α-PbO2-type magnesium difluoride by r2SCAN+U -> unit cell volume (12 atoms) 128.4 Å³
K2Mo3O10 in C2/c by LDA -> unit cell volume 896.4 Å³, number of atoms in the cell 60, volume per atom 14.94 Å³
stannite Cu2HgSiTe4 by MACE-MPA-0 (machine-learned potential) -> unit cell volume (Z = 2) 465.9 Å³
TaVPd10 in C2/m, no. 12 by r²SCAN -> unit cell volume 358.3 Å³, number of formula units Z 2
PtCuAl4 in P4/mmm, no. 123 by SevenNet-l3i5 (machine-learned potential) -> unit cell volume 104.2 Å³, number of formula units Z 1
green phase Y-211 by r2SCAN+D4 -> unit cell volume (36 atoms) 488.9 Å³
ZnLu2O4 in I4/mmm by PBEsol -> unit cell volume 166.1 Å³, number of atoms in the cell 14, volume per atom 11.86 Å³
germanium disulphide (GeS2) in P42/nmc, no. 137 by PET-MAD-S 1.6+D3(BJ) (machine-learned potential) -> unit cell volume 134.2 Å³, number of atoms in the cell 6
SrCaPt2Ga in Imm2, no. 44 by r2SCAN+SOC -> unit cell volume (10 atoms) 223.7 Å³
Mn2CoGe5 in P-4n2, no. 118 by r²SCAN -> unit cell volume (Z = 4) 463.4 Å³
SrPt2SnGe in P4/nmm, no. 129 by r2SCAN+SOC -> unit cell volume (10 atoms) 211.5 Å³
Hf11TiN16 in Pm, no. 6 by r²SCAN -> unit cell volume 333.7 Å³, number of formula units Z 1